First-principles data

Task: estimate the PBE result for Pb2SeTe [R-3m].
Answer: unit cell volume (hexagonal axes) 391.4 Å³ and number of formula units Z 3

Q: What does r2SCAN give for TiAl2Ru3 [P4/mmm]?
A: The unit cell volume (6 atoms) is 82.09 Å³.

Task: estimate the PBEsol result for Ni5GeAs [P4/mmm].
Answer: unit cell volume (Z = 1) 82.62 Å³

Q: What does r²SCAN+rVV10 give for Sr2SnS4 [Pnma]?
A: The unit cell volume (Z = 4) is 842.0 Å³.

Task: estimate the SevenNet-0 (machine-learned potential) result for Fe13Ge3 [Pm-3m].
Answer: unit cell volume 188.6 Å³ and number of formula units Z 1

Task: estimate the r²SCAN+rVV10 result for SbSBr (antimony sulfobromide) [C2/m].
Answer: unit cell volume 325.0 Å³, number of atoms in the cell 12 and volume per atom 27.08 Å³

Q: What does PET-MAD-S 1.6+D3(BJ) (machine-learned potential) give for SnPI [Cm]?
A: The unit cell volume (Z = 8) is 738.2 Å³.

Task: estimate the PBEsol result for NaCl-type calcium selenide.
Answer: unit cell volume (Z = 4) 202.9 Å³

Task: estimate the PET-OMAD-S (machine-learned potential) result for Mg2Cd2SeS3 [Cm].
Answer: unit cell volume 391.7 Å³ and number of formula units Z 2

Task: estimate the MACE-MPA-0 (machine-learned potential) result for ordered ZnAl0.75In0.25NO [P1].
Answer: unit cell volume (16 atoms) 192.6 Å³

Q: What does PBEsol give for LaY3Hf3 [Amm2]?
A: The unit cell volume (28 atoms) is 746.1 Å³ and the volume per atom is 26.65 Å³.

Q: What does r2SCAN give for ZrTiPt2Si2 [R3m]?
A: The unit cell volume (hexagonal axes) is 322.9 Å³, the number of formula units Z is 3 and the volume per atom is 17.94 Å³.

Q: What does PBEsol give for Pt4CuAl3 [P4/mmm]?
A: The unit cell volume is 112.1 Å³ and the number of atoms in the cell is 8.

Task: estimate the r2SCAN result for Co2Si3 [P-3m1].
Answer: unit cell volume (5 atoms) 57.80 Å³

Q: What does PBEsol give for TiZr3O8 [P-4m2]?
A: The unit cell volume is 129.1 Å³ and the number of formula units Z is 1.

Q: What does r2SCAN give for fcc tin?
A: The unit cell volume is 109.0 Å³ and the number of atoms in the cell is 4.

Q: What does r2SCAN give for PdPbSe [Pca21]?
A: The unit cell volume (12 atoms) is 269.1 Å³ and the volume per atom is 22.43 Å³.

Task: estimate the OFR2 result for PtIr3 [Cmmm].
Answer: unit cell volume 115.0 Å³ and number of atoms in the cell 8

Q: What does LDA give for Hf3W2 [R-3m]?
A: The unit cell volume (hexagonal axes) is 274.0 Å³, the number of atoms in the cell is 15 and the volume per atom is 18.27 Å³.

Task: estimate the r²SCAN+rVV10 result for NbOI2 (niobium oxide diiodide) [C2].
Answer: unit cell volume (Z = 4) 434.1 Å³

Task: estimate the HSE06 result for ordered Mg2.5Zn0.5N2 [Pmmn].
Answer: unit cell volume 242.6 Å³ and number of atoms in the cell 20

Task: estimate the PET-MAD-S 1.6 (machine-learned potential) result for CuPd5AuSn [Amm2].
Answer: unit cell volume 248.9 Å³ and number of formula units Z 2

Task: estimate the r2SCAN result for Ta2Cr3Mn [Cmmm].
Answer: unit cell volume 161.4 Å³ and number of atoms in the cell 12

Task: estimate the r2SCAN result for TaNb2Au [Cmmm].
Answer: unit cell volume (8 atoms) 141.8 Å³ and volume per atom 17.72 Å³